Simulation summary

DFT (r2SCAN) run on monoclinic Sr₃Ni₄Al₂ in C2/m, monoclinic finished: unit cell volume (18 atoms) = 385.7 Å³
DFT-PBEsol run on CoNi4Si10 in R-3m finished: cell volume V (hexagonal axes, 45 atoms) = 579.3 Å³
r2SCAN+rVV10 run on LaBiSnS5 in Pnma finished: unit-cell volume = 724.5 Å³, number of formula units Z = 4, volume per atom = 22.64 Å³
DFT (r2SCAN) run on orthorhombic TiMnSi in Pnma, orthorhombic finished: volume of the unit cell (12 atoms) = 169.8 Å³
DFT-PBEsol run on orthorhombic CaFeOS in Cmc2₁, orthorhombic finished: unit-cell volume = 254.5 Å³, number of atoms in the cell = 16
HSE12s run on Sc4PtNi2Ga in R-3m finished: unit-cell volume (hexagonal axes) = 411.0 Å³, number of formula units Z = 3, volume per atom = 17.13 Å³
MACE-MPA-0+D3(BJ) (machine-learned potential) run on monoclinic In₃GaSe₄ in Cm, monoclinic finished: cell volume V = 462.3 Å³, number of formula units Z = 2
DFT (r2SCAN) run on tetragonal Pt₃AuZn₄ in I4/mmm, tetragonal finished: unit cell volume (16 atoms) = 231.4 Å³, volume per atom = 14.46 Å³
hybrid DFT (HSE06) run on trigonal BaSrZn₂SiGe in P3m1, trigonal finished: unit cell volume = 155.7 Å³, number of formula units Z = 1
PET-MAD-S 1.6+D3(BJ) (machine-learned potential) run on monoclinic C₅H₅ClIN in P2₁/m, monoclinic finished: unit cell volume (26 atoms) = 365.4 Å³
PET-OMAD-S (machine-learned potential) run on rhombohedral CdGePAs in R3m, rhombohedral finished: volume of the unit cell (hexagonal axes, Z = 3) = 289.2 Å³
r2SCAN+rVV10 run on Pr4Pt16B3 in Pmm2 finished: unit cell volume = 388.2 Å³, number of formula units Z = 1
DFT (r2SCAN) run on monoclinic Pt₃Zn in P2/m, monoclinic finished: unit cell volume (8 atoms) = 118.2 Å³
r2SCAN+rVV10 run on tetragonal La₂RhAgBi₄ in P4̄m2, tetragonal finished: unit cell volume (8 atoms) = 218.2 Å³
DFT (r2SCAN) run on rhombohedral CaAg₃Ta₁₁O₃₀ in R3, rhombohedral finished: unit cell volume (hexagonal axes, Z = 3) = 1669 Å³
PET-OMat-S (machine-learned potential) run on monoclinic In₄B₂N₄AsP in Cm, monoclinic finished: conventional cell volume = 357.2 Å³, number of atoms in the cell = 24, volume per atom = 14.88 Å³